DFT (r2SCAN) gives Rh3PtB (C2/m) a plasma frequency of 5.16 eV, a rms Fermi velocity of 3.80 ×10⁵ m/s, a resistivity times mean free path of 8.05 ×10⁻¹⁶ Ω m², a lowest plasma frequency of 4.59 eV, a highest plasma frequency of 5.84 eV and a resistivity times mean free path along best axis of 6.31 ×10⁻¹⁶ Ω m².

DFT (r2SCAN) predicts that Cr4Al13Si4 (F-43m) has a plasma frequency of 1.77 eV, a rms Fermi velocity of 3.21 ×10⁵ m/s, a resistivity times mean free path of 54.2 ×10⁻¹⁶ Ω m² and a spin polarisation of current of 29 %.